Simulation summary

Ta2NbSe4S2 in P3m1 was studied in r2SCAN+rVV10, where its mean Bader basin volume (Ta) equals 13.8 Å³, its mean Bader basin volume (Nb) equals 13.0 Å³, its mean Bader basin volume (Se) equals 26.7 Å³ and its mean Bader basin volume (S) equals 25.6 Å³.
Within DFT-r2SCAN, WLu2O6 in No. 19 is found to have a mean Bader basin volume (Lu) of 11.8 Å³, a mean Bader basin volume (W) of 8.6 Å³ and a mean Bader basin volume (O) of 13.3 Å³.
Within r2SCAN+rVV10, C4H12Cl2PdS2 in No. 14 is found to have a mean Bader basin volume (Pd) of 19.7 Å³, a mean Bader basin volume (C) of 10.7 Å³, a mean Bader basin volume (H) of 6.0 Å³, a mean Bader basin volume (S) of 19.8 Å³ and a mean Bader basin volume (Cl) of 30.1 Å³.
Within DFT-r2SCAN, Ga7NiSr2 in No. 115 is found to have a mean Bader basin volume (Sr) of 18.8 Å³, a mean Bader basin volume (Ni) of 17.9 Å³ and a mean Bader basin volume (Ga) of 20.5 Å³.
Within r2SCAN+rVV10, C4H12Cl3CuN2 in No. 15 is found to have a mean Bader basin volume (N) of 10.2 Å³, a mean Bader basin volume (H) of 4.6 Å³, a mean Bader basin volume (Cu) of 16.6 Å³, a mean Bader basin volume (C) of 7.7 Å³ and a mean Bader basin volume (Cl) of 31.1 Å³.
PuAuFrSe3 in No. 63 was studied in r2SCAN+rVV10, where its mean Bader basin volume (Fr) equals 40.7 Å³, its mean Bader basin volume (Au) equals 23.9 Å³, its mean Bader basin volume (Pu) equals 19.7 Å³ and its mean Bader basin volume (Se) equals 32.5 Å³.
Bi2CrTi8 in No. 71 was studied in DFT-r2SCAN, where its mean Bader basin volume (Ti) equals 14.5 Å³, its mean Bader basin volume (Cr) equals 19.6 Å³ and its mean Bader basin volume (Bi) equals 31.8 Å³.
CrZrAs2 in No. 164 was studied in DFT-r2SCAN, where its mean Bader basin volume (Zr) equals 14.6 Å³, its mean Bader basin volume (Cr) equals 11.3 Å³ and its mean Bader basin volume (As) equals 24.6 Å³.
Al6Zn2Pd in No. 71 was studied in DFT-r2SCAN, where its mean Bader basin volume (Pd) equals 35.5 Å³, its mean Bader basin volume (Zn) equals 28.3 Å³ and its mean Bader basin volume (Al) equals 10.4 Å³.
ZnRh6Ru in No. 123 was studied in DFT-r2SCAN, where its mean Bader basin volume (Ru) equals 13.2 Å³, its mean Bader basin volume (Rh) equals 14.3 Å³ and its mean Bader basin volume (Zn) equals 10.5 Å³.
Within DFT-r2SCAN, YPtIn in P-62m is found to have a mean Bader basin volume (Y) of 15.3 Å³, a mean Bader basin volume (Pt) of 28.1 Å³ and a mean Bader basin volume (In) of 21.6 Å³.
Within DFT-r2SCAN, Ir5HfY4 in No. 123 is found to have a mean Bader basin volume (Y) of 13.7 Å³, a mean Bader basin volume (Hf) of 12.2 Å³ and a mean Bader basin volume (Ir) of 25.5 Å³.